DFT results

[r2SCAN+U] strontium vanadium oxide (SrV3O7) [Pnma, orthorhombic], (110)-oriented surface, O-terminated, with V beneath: computed band gap at the surface = 1.41 eV
[r²SCAN] LiSrP [P63/mmc], (10-10) surface, ending in Li (out of LiP) over P (out of LiP) and 2 Sr: computed band gap at the surface = 1.74 eV
[r²SCAN] GdLuO3 [Pnma], (100) surface, ending in 2 O over GdO: computed band gap at the surface = 3.20 eV
[r²SCAN] SrSiTeO6 [P312, trigonal], (11-20)-oriented surface, O-terminated, with O and O beneath: computed band gap at the surface = 2.37 eV
[r2SCAN+rVV10] cesium tantalum chloride (Cs2TaCl6) [Fm-3m, cubic], (331)-oriented surface, terminated by 2 Cl, with CsCl beneath: computed band gap at the surface = 0.18 eV
[r2SCAN+U] spinel cobalt chromite, (111)-oriented surface, terminated by half a plane of Cr, with Co beneath: computed band gap at the surface = 0.86 eV